Simulation summary

When ErPdSb [F-43m] is calculated with r2SCAN meta-GGA, the volume of the conventional unit cell is 277.1 Å³ and the number of formula units Z is 4.

When WRhNi2 [I4/mmm] is calculated with GGA-PBEsol, the unit cell volume (Z = 2) is 99.03 Å³ and the volume per atom is 12.38 Å³.

We ran GGA-PBE on Y2MgPd2 [P4/mbm] and found that its volume of the unit cell (Z = 2) is 225.5 Å³ and its volume per atom is 22.55 Å³.

When Ni2Al5 [C2/m] is calculated with EAM (force field) (remark: doubtful: it relaxed to a cell whose proportions differ from the given one's by over 8%), the cell volume (Z = 2) is 190.8 Å³.

When FeB-type HfSi [Pnma] is calculated with r2SCAN meta-GGA, the volume of the conventional unit cell is 135.4 Å³ and the number of formula units Z is 4.

When Y2PtCuAl4 [Amm2] is calculated with r2SCAN meta-GGA, the volume of the unit cell (16 atoms) is 296.0 Å³.

When GeSi2N4 [P2_1/m] is calculated with PET-OMat-S (machine-learned potential), the conventional cell volume is 158.0 Å³ and the number of formula units Z is 2.

When BaTiF6 (barium fluorotitanate) [R-3m] is calculated with r2SCAN+rVV10, the unit cell volume (hexagonal axes) is 336.5 Å³ and the number of atoms in the cell is 24.

We ran r2SCAN meta-GGA on Mg2InO4 [Cm] and found that its volume of the conventional unit cell is 1400 Å³, its number of atoms in the cell is 126 and its volume per atom is 11.11 Å³.

We ran r2SCAN meta-GGA on PbGeSbO6 [P-31c] and found that its volume of the conventional unit cell (Z = 2) is 227.5 Å³ and its volume per atom is 12.64 Å³.

When Li2AcGaSe3S [Cm] is calculated with SCAN0, the volume of the unit cell is 367.2 Å³ and the number of atoms in the cell is 16.

When Tl2SBr3Cl3 [Fmm2] is calculated with r2SCAN meta-GGA, the volume of the conventional unit cell is 1020 Å³, the number of atoms in the cell is 36 and the volume per atom is 28.34 Å³.

When HgBe4Se5 [Pna2_1] is calculated with r2SCAN+rVV10, the unit cell volume (Z = 4) is 757.6 Å³ and the volume per atom is 18.94 Å³.

When CuSbN2 [I-42d] is calculated with HSE06 hybrid DFT, the unit cell volume is 214.0 Å³ and the number of formula units Z is 4.

We ran PET-OMat-S (machine-learned potential) on TiTaCo2 [P4/mmm] and found that its unit cell volume (4 atoms) is 54.16 Å³.

When In3S5 [P-1] is calculated with r2SCAN meta-GGA, the volume of the unit cell (Z = 2) is 360.6 Å³.